First-principles data

Q: What does r²SCAN give for W6Nb4MoTa [I4/mmm, no. 139]?
A: The conventional cell volume (Z = 2) is 399.0 Å³.

Q: What does PET-OMAD-S (machine-learned potential) give for MoHfN2O2 [C2/m, no. 12]?
A: The conventional cell volume is 328.0 Å³ and the number of atoms in the cell is 24.

Task: estimate the SevenNet-l3i5 (machine-learned potential) result for LaYTa2O8 [C2].
Answer: conventional cell volume (24 atoms) 320.5 Å³

Q: What does HSE06+D3(BJ) give for ordered AuBr0.5I0.5 [P4_2cm, no. 101] (remark: doubtful: it relaxed to a cell whose proportions differ from the given one's by over 8%)?
A: The conventional cell volume (8 atoms) is 231.7 Å³.

Q: What does GGA-PBE give for LuVS4 [I41/amd]?
A: The conventional cell volume is 561.5 Å³ and the number of formula units Z is 4.

Task: estimate the SevenNet-0 (machine-learned potential) result for WSiC2 [P-4m2, no. 115].
Answer: conventional cell volume 46.08 Å³ and number of atoms in the cell 4

Task: estimate the r²SCAN result for SnGe2O6 [C2/c, no. 15].
Answer: conventional cell volume (Z = 4) 478.4 Å³

Task: estimate the optB86b-vdW result for rock-salt PbSe [Fm-3m].
Answer: conventional cell volume 233.1 Å³ and number of atoms in the cell 8

Task: estimate the PET-OMat (a learned potential that was trained on PBE), at its own relaxed structure and not DFT's result for α-SnSe.
Answer: conventional cell volume 226.6 Å³, number of atoms in the cell 8 and volume per atom 28.33 Å³

Q: What does r²SCAN give for Ti2NaO4 [Pnma, no. 62]?
A: The conventional cell volume (Z = 4) is 292.0 Å³.

Q: What does r²SCAN give for VWNb2S8 [Cmmm, no. 65]?
A: The conventional cell volume (Z = 2) is 468.9 Å³.

Q: What does GGA-PBEsol give for Fe2Co2Pd [I4/mmm]?
A: The conventional cell volume is 117.2 Å³ and the number of formula units Z is 2.

Task: estimate the GGA-PBEsol result for CdZn2MgO4 [Pm, no. 6].
Answer: conventional cell volume 107.7 Å³ and number of atoms in the cell 8

Task: estimate the r²SCAN result for L11 CuPt.
Answer: conventional cell volume (hexagonal axes, 6 atoms) 81.70 Å³ and volume per atom 13.62 Å³

Task: estimate the r²SCAN result for Ni2Pt2Ge3Si [Pm, no. 6].
Answer: conventional cell volume 116.6 Å³, number of atoms in the cell 8 and volume per atom 14.57 Å³

Task: estimate the r2SCAN+rVV10 result for Rb2SeCl6 [Fm-3m, no. 225].
Answer: conventional cell volume 976.7 Å³, number of atoms in the cell 36 and volume per atom 27.13 Å³